Computed values

Within PBE, Pt4GeSi3 [Pm] is found to have a unit cell volume of 126.0 Å³ and a number of formula units Z of 1.
Si2Ge [P4_32_12] was studied in PBEsol, where its unit cell volume equals 224.2 Å³, its number of formula units Z equals 4 and its volume per atom equals 18.68 Å³.
Within r2SCAN, Ba2Ga2Al [C2/m] is found to have a unit cell volume of 595.6 Å³, a number of atoms in the cell of 20 and a volume per atom of 29.78 Å³.
Rb2SeCl6 [Fm-3m] was studied in r2SCAN+SOC, where its unit cell volume (36 atoms) equals 1024 Å³.
SnSiO4 [C2221] was studied in PBEsol, where its unit cell volume (24 atoms) equals 390.0 Å³.
ilmenite-type ZnTiO3 [R-3] was studied in r2SCAN, where its unit cell volume (hexagonal axes) equals 310.6 Å³ and its number of formula units Z equals 6.
Within r2SCAN, RbSbF6 [R-3] is found to have a unit cell volume (hexagonal axes) of 386.9 Å³ and a number of formula units Z of 3.
Within PBE, PtCuAl4 [P4/mmm] is found to have a unit cell volume (6 atoms) of 101.6 Å³ and a volume per atom of 16.94 Å³.
LaScCuNi3 [P3m1] was studied in PET-OMat-S (machine-learned potential), where its unit cell volume (Z = 1) equals 103.2 Å³.
Ti6ZnSn [P4/mmm] was studied in r2SCAN, where its unit cell volume (8 atoms) equals 135.7 Å³ and its volume per atom equals 16.96 Å³.
Within MACE-MPA-0 (machine-learned potential), MoAl4 [R-3m] is found to have a unit cell volume (hexagonal axes) of 240.2 Å³, a number of atoms in the cell of 15 and a volume per atom of 16.01 Å³.
Within PET-OMat-S (machine-learned potential), LiFe6Ge4 [R-3m] is found to have a unit cell volume (hexagonal axes) of 426.7 Å³, a number of formula units Z of 3 and a volume per atom of 12.93 Å³.
VMo2C2 [R-3m] was studied in PBEsol, where its unit cell volume (hexagonal axes, 15 atoms) equals 162.2 Å³.
KScSTe [Pmm2] was studied in r2SCAN, where its unit cell volume equals 148.0 Å³ and its number of atoms in the cell equals 4.
CuAu6Zn2 [P42/mnm] was studied in r2SCAN, where its unit cell volume (18 atoms) equals 288.4 Å³.
PuCuHg [P-62m] was studied in r2SCAN, where its unit cell volume equals 192.9 Å³ and its number of atoms in the cell equals 9.
Within r2SCAN, Ba2MnTiO6 [Fm-3m] is found to have a unit cell volume of 490.8 Å³ and a number of formula units Z of 4.
Al was studied in PBEsol, where its unit cell volume (4 atoms) equals 64.58 Å³.
Cd3F2Br4 [I4/mmm] was studied in PBE, where its unit cell volume equals 564.3 Å³ and its number of formula units Z equals 2.
Within r2SCAN, Sr3Al2O6 [R-3] is found to have a unit cell volume (hexagonal axes) of 1521 Å³ and a number of atoms in the cell of 99.
Within r2SCAN+U, Sr2FeO3Br [P4/nmm] is found to have a unit cell volume of 241.1 Å³ and a number of atoms in the cell of 14.
Within PBE, MgSnN2 [P3m1] is found to have a unit cell volume of 57.77 Å³ and a number of formula units Z of 1.
ScCu3 [I4/mmm] was studied in r2SCAN, where its unit cell volume (8 atoms) equals 111.0 Å³ and its volume per atom equals 13.87 Å³.
ZrTiO4 [Pc] was studied in PBEsol, where its unit cell volume (12 atoms) equals 130.0 Å³ and its volume per atom equals 10.84 Å³.